Simulation summary

orthorhombic Nb6SiB3 [Amm2, #38] / GGA-PBE / cell volume (20 atoms) 271.4 Å³
tetragonal TiPd2Cu [I4/mmm, #139] / rev-vdW-DF2 / cell volume V 113.0 Å³ / number of formula units Z 2
orthorhombic Ag2SnSSe2 [Cmc2_1, #36] / PET-MAD-S 1.6 (machine-learned potential) / cell volume (Z = 4) 636.7 Å³
trigonal K3ScV2O8 [P-3m1, #164] / r2SCAN meta-GGA / volume of the unit cell (Z = 1) 212.4 Å³
Zr2SiSb3 [P-4m2] / MS2 / unit cell volume (Z = 1) 129.8 Å³
orthorhombic Fe2PtPd [Pmmm, #47] / EAM (force field) / conventional cell volume 52.02 Å³ / number of formula units Z 1
orthorhombic CaScAgTe3 [Cmcm, #63] / PET-OMAD-S (machine-learned potential) / volume of the conventional unit cell (24 atoms) 639.1 Å³
tetragonal TaMo3 [P4/mmm, #123] / GGA-PBEsol / unit-cell volume (4 atoms) 63.29 Å³
rhombohedral MnBe2Si [R3m, #160] / GGA-PBEsol / volume of the conventional unit cell (hexagonal axes) 121.2 Å³ / number of atoms in the cell 12
Sr3Nb2O8 [R-3m] / SevenNet-0 (machine-learned potential) / unit cell volume (hexagonal axes) 639.5 Å³ / number of atoms in the cell 39
rhombohedral KNbO3 / DFT-LDA / cell volume (hexagonal axes) 186.5 Å³ / number of atoms in the cell 15 / volume per atom 12.43 Å³
monoclinic BaScHfSbS6 [Pc, #7] / HSEsol / volume of the conventional unit cell 472.8 Å³ / number of atoms in the cell 20